CeAg2UO2Te2 (P4mm) by r2SCAN → net spin moment 0.50 μB/atom
K2Na2P4O12·2H2O (P-1) by r2SCAN shifted to the HSE06 gap → static refractive index n(0) 1.50, optical dielectric constant 2.25, n at 589 nm 1.51, Δn (long-wavelength limit) 0.014, Δn(589 nm) 0.014, Abbe value 83
Ba2CaWO6 (I4/m), Ba vacancy by HSE06 → (0/−2) transition level above the valence band 1.05 eV, (0/−2) transition level below the conduction band 3.28 eV
Au$_{4}$ZnSn (P2/m) by r2SCAN (remark: metallic, and in good metals electrons carry most of the heat) → K/G 7.28, longitudinal wave speed c$_{L}$ 2.90 km s⁻¹, shear-wave speed c$_{s}$ 0.99 km s⁻¹, average sound velocity 1.13 km s⁻¹, T$_{D}$ 127 K, minimum lattice thermal conductivity 0.39 W/(m K)
CaNiIO6 (P312) by r2SCAN → magnetic moment at the Ni site 0.85 μB
Ti$_{3}$Fe$_{4}$ (I4/mmm) by MACE-MPA-0 (machine-learned potential) → bulk modulus B 139 GPa
TlVN$_{2}$ (Fd$\bar{3}$m) by HSE06 → calculated minimum direct band gap 1.318 eV, modulus of rigidity (Hill average) 31.38 GPa, Hill Young's modulus E$_{H}$ 86.82 GPa, C11 150.2 GPa, C12 111.4 GPa, C44 43.31 GPa
LiCd2ScTe4 (Fmm2) by PBEsol (remark: doubtful: a label or description may not fit the structure that was computed) → lattice constant a 9.146 Å, lattice parameter b 9.149 Å
Zr$_{2}$Co$_{3}$Al (R$\bar{3}$m) by AM05 → formation energy per atom -0.45 eV atom⁻¹
CaTe$_{2}$O$_{5}$ (P2$_{1}$/c), C at the O position (CO), site 4e at 0.48 0.61 0.09 by r2SCAN with HSE06 band edges (remark: further charges may be stable) → E$_{ZPL}$ (electron capture, initial charge +2) 2.48 eV, d$_{FC}$ (electron capture, initial charge state +2) 1.46 eV, average phonon energy for electron capture in charge state +2 60 meV, luminescence band maximum for radiative capture of an electron by the defect with charge +2 1.02 eV, full width at half maximum of the emission band at 300 K for electron capture at charge +2 0.77 eV
Ta2AuAl (P4/mmm), Ge substituting for Al, 1 in 8 by MACE-MPA-0 (machine-learned potential) → substitution energy 0.41 eV
Ga$_{2}$Sb$_{2}$TeS$_{3}$Se$_{2}$ (P1), on the lattice of Ga2Al2TeS3Se2 by PBEsol → minimum optical phonon frequency ω$_{min}$ at the Γ point (imaginary modes negative) 30.99 1/cm
Sr2ZnO3 (Pnma), Zn vacancy, in the growth that favours it most by r2SCAN with HSE06 band edges (remark: further charges may be stable) → formation energy (E$_{F}$ = E$_{g}$/2) 0.58 eV
Cu$_{2}$NiPbO$_{4}$ (P2/m), on the lattice of Cu2NiSnO4 by r2SCAN → minimum optical phonon frequency ω$_{min}$ at the Γ point (imaginary modes negative) 48.94 1/cm
Y$_{2}$ZrIr$_{4}$Ga$_{3}$ (P$\bar{4}$m2) by r2SCAN → wavelength of the dip in reflectivity 550 nm, reflectance at the dip minimum 46 %
WTi$_{2}$IrO$_{8}$ (Cmm2), +1.5% uniaxial strain along [001] by PBEsol → V/N 10.8 Å^3/atom